| compound | space group | theory | result |
|---|---|---|---|
| K3Ba2Sb3 | I-42m | r²SCAN+rVV10 | unit-cell volume 1300 Å³; number of formula units Z 4 |
| ordered Sn0.25Si0.75 | P3m1, #156 | DFT-PBEsol | unit cell volume (4 atoms) 93.13 Å³ |
| Pt6NbTi | P4/mmm, #123 | DFT-PBEsol | unit cell volume 120.6 Å³; number of formula units Z 1 |
| Zn2PdCaSi | Imm2, #44 | DFT (r2SCAN) | unit cell volume (10 atoms) 179.6 Å³; volume per atom 17.96 Å³ |
| ZnCdMg2S4 | R3m, #160 | SevenNet-l3i5 (machine-learned potential) | volume of the unit cell (hexagonal axes, 24 atoms) 554.4 Å³ |
| TiHfPb2O6 | P4mm, #99 | DFT-PBE | cell volume 140.4 Å³; number of formula units Z 1 |
| Ge4S2TeSe | Pm | rVV10 | cell volume V (8 atoms) 200.3 Å³ |
| ordered Zn0.25Cd0.75O | P-43m, #215 | DFT-PBE | unit cell volume 125.7 Å³; number of atoms in the cell 8 |
| PtNi2W | Pnma, #62 | DFT (r2SCAN) | cell volume (Z = 4) 205.6 Å³ |
| SnTiZr2Te8 | P2/m, #10 | WC | volume of the conventional unit cell 355.1 Å³; number of atoms in the cell 12 |
| Ag6RbCsTe2S2 | Cm, #8 | MACE-MPA-0 (machine-learned potential) | cell volume V 854.1 Å³; number of atoms in the cell 24; volume per atom 35.59 Å³ |
| Ga3Ni2CoZr3 | P-62m, #189 | PET-OMat-S (machine-learned potential) | unit-cell volume (9 atoms) 141.7 Å³ |